Simulation summary

With HSE12, we obtain for CsHHfF6 [P1] a unit-cell volume of 181.5 Å³ and a number of formula units Z of 1.
Calculations on SnGeC2 [P-4m2] with PET-OMat-S (machine-learned potential) yield a unit cell volume of 113.9 Å³, a number of formula units Z of 2 and a volume per atom of 14.23 Å³.
With r2SCAN+rVV10, we obtain for CsK2Bi2Br9 [P321] a unit cell volume of 519.4 Å³ and a number of atoms in the cell of 14.
With DFT-r2SCAN, we obtain for Sr2VO4F [P21/c] a unit cell volume of 505.9 Å³ and a number of formula units Z of 4.
With PET-OMAD-S (machine-learned potential), we obtain for TaVO5 [Pmn21] a unit cell volume (14 atoms) of 180.2 Å³ and a volume per atom of 12.87 Å³.
Calculations on ZnGa2Se4 (zinc gallium selenide) [P-42m] with DFT-r2SCAN yield a volume of the unit cell of 168.0 Å³ and a number of formula units Z of 1.
With DFT-r2SCAN, we obtain for Mg3Cd2Zn3O8 (magnesium cadmium zinc oxide) [Cm] a cell volume of 413.0 Å³ and a number of formula units Z of 2.
With DFT-PBE, we obtain for Y2Ni2SiTe [R3m] a conventional cell volume (hexagonal axes) of 363.3 Å³, a number of atoms in the cell of 18 and a volume per atom of 20.18 Å³.